At the DFT-PBE level, Cd$_3$F$_2$Br$_3$Cl in Fmm2, #42 shows a volume of the conventional unit cell (Z = 4) of 1099 Å³.
According to DFT-r2SCAN, copper niobium selenide (CuNb$_3$Se$_6$) in P6$_3$/mcm, #193 has a volume of the conventional unit cell (20 atoms) of 409.4 Å³.